Simulation summary

crystal, symmetry, method, result
tetragonal K₂BaSnTe₄, "I4̄2m, no. 121", hybrid DFT (HSE06), unit cell volume (Z = 2) 614.4 Å³
monoclinic CeY₃Rh₄P₄, "C2, no. 5", PET-OMat-S (machine-learned potential), unit cell volume 452.7 Å³; number of atoms in the cell 24
rhombohedral CsCoS₂, "R3m, no. 160", DFT (r2SCAN), volume of the conventional unit cell (hexagonal axes) 249.5 Å³; number of atoms in the cell 12
Heusler ZrNi2In, Fm-3m, DFT (LDA), unit cell volume (Z = 4) 235.0 Å³
cubic spinel AgIn₅S₈, "F4̄3m, no. 216", DFT (PBEsol), unit-cell volume (56 atoms) 1264 Å³
orthorhombic MnFeCo, "Fmm2, no. 42", DFT (PBE), unit cell volume 137.1 Å³; number of formula units Z 4
monoclinic Mn₂FeReO₈, "P2, no. 3", r2SCAN+U, cell volume V (12 atoms) 126.4 Å³
monoclinic In₂Ga₂AsSb₃, "Pm, no. 6", DFT (LDA), unit cell volume 233.1 Å³; number of formula units Z 1
cubic LiYFeH₆, "F4̄3m, no. 216", DFT (PBE), cell volume V (Z = 4) 293.0 Å³
InSnSb, P3m1, DFT (PBEsol), unit cell volume (Z = 1) 84.33 Å³; volume per atom 28.11 Å³
BiInS2, R-3m, r2SCAN+rVV10, volume of the unit cell (hexagonal axes) 304.3 Å³; number of atoms in the cell 12; volume per atom 25.36 Å³
rhombohedral La₂AlInO₆, "R3̄, no. 148", vdW-DF-cx, "unit-cell volume (hexagonal axes, 30 atoms) 376.1 Å³"